| formula | space group | method | result |
|---|---|---|---|
| Cs$_2$PtH$_4$ | P4$_2$/mnm | r2SCAN | static relative permittivity 6 |
| TaPt | Pmma | r2SCAN | mean atomic volume 16 Å3/atom |